GaCo3Zr2 (space group P6_3/mmc) / PBEsol / volume of the conventional unit cell (12 atoms): 166.0 Å³
AuAg6Li (space group Fm-3m) / r²SCAN / volume of the conventional unit cell: 544.3 Å³ / number of atoms in the cell: 32
ReTiCa2O6 (space group P2_1/c) / r²SCAN / volume of the conventional unit cell (20 atoms): 229.0 Å³
Co2RuNb (space group P4/mmm) / BEEF-vdW / volume of the conventional unit cell: 52.26 Å³ / number of formula units Z: 1
AgCa2N (space group Cmcm) / r²SCAN / volume of the conventional unit cell: 322.7 Å³ / number of atoms in the cell: 16 / volume per atom: 20.17 Å³
Be3CdS3Se (space group Pmm2) / PBEsol / volume of the conventional unit cell: 137.2 Å³ / number of formula units Z: 1
Al6N2As3Sb (space group P3m1) / PBEsol+D3 / volume of the conventional unit cell: 228.9 Å³ / number of formula units Z: 1 / volume per atom: 19.07 Å³
Fe5O6F2 (space group Imm2) / r²SCAN / volume of the conventional unit cell (26 atoms): 296.7 Å³ / volume per atom: 11.41 Å³
WOF4 (space group P-1) / RPBE (remark: it relaxed far from the starting structure) / volume of the conventional unit cell: 545.3 Å³ / number of atoms in the cell: 24 / volume per atom: 22.72 Å³
W2CrV3 (space group Amm2) / HSE06 / volume of the conventional unit cell: 162.7 Å³ / number of formula units Z: 2
ZnPb2SeTe2 (space group I-4m2) / HSE06 / volume of the conventional unit cell (12 atoms): 459.7 Å³ / volume per atom: 38.31 Å³
WTiO3 (space group C2/m) / r²SCAN / volume of the conventional unit cell: 211.6 Å³ / number of atoms in the cell: 20
TeSe2 (space group R-3m) / r2SCAN+rVV10 / volume of the conventional unit cell (hexagonal axes, 18 atoms): 498.2 Å³
InPtMg (space group F-43m) / MS2 / volume of the conventional unit cell: 249.0 Å³ / number of formula units Z: 4
TiGeO4 (space group P-421m) / HISS / volume of the conventional unit cell: 115.5 Å³ / number of atoms in the cell: 12
La3YSc4Sb4 (space group I4mm) / PBEsol / volume of the conventional unit cell (Z = 2): 645.7 Å³